Computed values

- AuSb2F12(101) surface [P-1, triclinic], top layer 2 F, then F: r2SCAN+rVV10 surface relaxation Δz of the outer F atoms (relative to the slab center, outward positive) 0.03 Å